First-principles data

[r2SCAN+rVV10 with independent particles and G0W0's gap, where absorption reaches 1 per μm] perovskite strontium hafnium sulfide, gap: G0W0, wavelength: 248, thickness: 500: absorption onset (α = 1 μm⁻¹) = 2.72 eV
[r2SCAN with independent particles and HSE06's gap, where absorption reaches 1 per μm] Zn2Ge3Te5 in R3m (remark: by direct transitions alone, 0.13 eV above the indirect gap): absorption onset (α = 1 μm⁻¹) = 1.42 eV
[r2SCAN with independent particles and HSE06's gap, where absorption reaches 1 per μm] Ruddlesden-Popper Sr2TiO4 in I4/mmm, gap: HSE06, wavelength: 589, thickness: 500 (remark: by direct transitions alone, 0.32 eV above the indirect gap): absorption onset (α = 1 μm⁻¹) = 3.84 eV
[r2SCAN+rVV10 with independent particles and HSE06's gap, where absorption reaches 1 per μm] AgInSe4Zn2 in Pmn21, orthorhombic, gap: HSE06, wavelength: 1550, thickness: 500: absorption onset (α = 1 μm⁻¹) = 1.68 eV
[r2SCAN with independent particles and HSE06's gap, where absorption reaches 1 per μm] Cl8S3SeSn2Zn4 in P2/c, monoclinic, gap: HSE06, wavelength: 589, thickness: 500 (remark: by direct transitions alone, 0.40 eV above the indirect gap): absorption onset (α = 1 μm⁻¹) = 2.66 eV